Formula	Space group	Method	Kurtz–Perry effective second-harmonic generation coefficient d_KP [pm/V]	Maximum SHG coefficient d for parallel pump and harmonic polarizations [pm/V]	Nonlinear optical Miller delta δ_M [pm/V]
Bi14WO24	P1, No. 1	r²SCAN	1.28	2.47	0.018
CuGaSnS4	I-4, No. 82	r²SCAN	28.4	38.9	0.119
hexagonal mercury monoxide	-	r²SCAN	9.26	13.4	0.088
Rb2TiSi6O15	Cc	r²SCAN	0.22	0.49	0.049
trizinc tellurate	R3, No. 146	r²SCAN	1.70	2.40	0.050
AgMg2AlSe4	I-42m, No. 121	r²SCAN	4.20	5.74	0.063
ordered MgSe0.5S0.5	P-4m2, No. 115	r²SCAN	1.93	2.64	0.071
Rb4CdV5O15Cl	P4, No. 75	r²SCAN	4.70	5.56	0.388